DFT results

compound  symmetry  case  method  remark  result
MgGaSn₄  P2₁/c  -  r2SCAN meta-GGA  -  closest Ga–Sn contact distance 2.90 Å; closest Sn–Sn contact distance 3.00 Å; closest Mg–Sn contact distance 3.04 Å
ScCrAsO6  P42nm  -  r2SCAN+SOC  -  chromium orbital moment m_orb for S ∥ c -0.030 μ_B; local orbital moment on Cr for spin quantisation along the a axis -0.034 μ_B
TaS4  C2/c  -  r2SCAN and r2SCAN+rVV10  -  highest LO frequency of the IR-active modes 525 cm-1
Zr2Zn16In  R3m  -  r2SCAN meta-GGA  -  lightness (L*) 79; CIELAB a* 4; yellowness (b*) -4; C*_ab 5
(110) Ir₅CoAl₄ surface  P4/mmm  thickness t = 6.3 Å  HSE06 hybrid DFT  -  total magnetic moment per atom 0.24 μ_B/atom
Ga6Se3S2  R-3m  -  PET-OMat-S (machine-learned potential)  -  bulk modulus K 42 GPa
(110) GdMn₄Al₈ surface  I4/mmm  top layer 2 Al, then 2 Al and 2 Mn  r2SCAN meta-GGA  -  workfunction 4.10 eV
La₅Sn₂O₁₂  C2/m  -  r2SCAN meta-GGA  metallic, and in good metals electrons carry most of the heat  Pugh's ductility index (B/G) 2.63; longitudinal sound velocity v_L 5.68 km/s; v_t 2.85 km/s; mean sound velocity v_m 3.20 km/s; characteristic Debye temperature Θ 379 K; κ_L,min 1.0 W m⁻¹ K⁻¹
(010) Ag₂MgF₈ surface  P2₁/c  top layer F, then a half-occupied layer of F, AgF, a half-occupied layer of F and Mg, from the bulk band edges  r2SCAN meta-GGA  -  valence band maximum below the vacuum level 9.51 eV
SrLaAu₂P₂  P3̄m1  -  HSE06 hybrid DFT  -  lowest q = 0 optical phonon frequency ν_opt (minus sign if imaginary) 66.16 cm-1
ScTi₂GaC  P4/mmm  -  r2SCAN meta-GGA  -  scandium electric field gradient (V_zz) -9.22 ×10²¹ V/m²; asymmetry parameter of the electric field gradient at Sc 0.00; absolute value of the nuclear quadrupole coupling constant of scandium 49.0 MHz; highest NQR transition frequency for Sc 10.5 MHz; titanium electric field gradient (V_zz) -14.1 ×10²¹ V/m²; asymmetry parameter of the electric field gradient at Ti 0.17
Hf2FeIr2CuGa2  P-4m2  -  r2SCAN meta-GGA  -  cell volume per atom 15.1 Å³/atom
RbRuO₃  R3̄m  -  TPSS  doubtful: it includes the strain energy of another functional's geometry  heat of formation -1.17 eV per atom
CaCoC  P21/c  -  r2SCAN meta-GGA  -  cell volume per atom 14.3 Å³/atom
AgAlSiO₄  I4̄  T/K = 300  r2SCAN meta-GGA  -  cutoff frequency for 50% of the phonon heat transport 67 cm-1; cutoff frequency for 90% of the phonon heat transport 356 cm-1
amorphous W40Pb36Te24 oxide  -  -  r2SCAN+rVV10  a learned potential made the glass  minimum thermal conductivity κ_min at room temperature from the Cahill model 0.47 W m⁻¹ K⁻¹; high-temperature limit of the Cahill-Pohl minimum thermal conductivity 0.48 W m⁻¹ K⁻¹; compressional wave velocity 2.74 km/s; shear wave velocity 1.42 km/s